Calculated properties

formula & space group & method & result \\
\hline
MoBe12 & I4/mmm & r2SCAN & unit-cell volume 218.1 Å³; number of formula units Z 2 \\
SnSi₂Ge₃ & F222, #22 & PET-OMAD-S (machine-learned potential) & volume of the conventional unit cell (24 atoms) 562.6 Å³; volume per atom 23.44 Å³ \\
CeFe₁₀Si₂ & C2/m, #12 & r2SCAN & conventional cell volume 339.8 Å³; number of atoms in the cell 26 \\
C14 ScMn2 & P63/mmc & revTPSS & unit cell volume 163.7 Å³; number of formula units Z 4 \\
LaPrGeCl2 & P3m1 & r2SCAN+rVV10 & unit-cell volume (Z = 1) 144.8 Å³ \\
TaWS2Te2 & P3m1 & r2SCAN+D3(BJ) & unit-cell volume (Z = 2) 263.9 Å³ \\
Pb₂HfS₄ & Pbam, #55 & r2SCAN & unit cell volume (Z = 2) 352.7 Å³ \\
InAlPAs & Pmm2, #25 & r2SCAN & cell volume (4 atoms) 96.61 Å³ \\